DFT results

Compound	Symmetry	Theory	Result
Au4Mn	C2/m, monoclinic	r2SCAN meta-GGA	total magnetic moment 4.38 μB per formula unit
ZnLiCsS2	I-4m2, tetragonal	HSE06 hybrid DFT	net magnetic moment 0.00 μB per formula unit
Bi3TlO4Cl2	Amm2, orthorhombic	r2SCAN meta-GGA	magnetic moment per formula unit 0.00 μB
SrBa5O6	C2/m, monoclinic	r2SCAN meta-GGA	net magnetic moment 0.00 μB/formula unit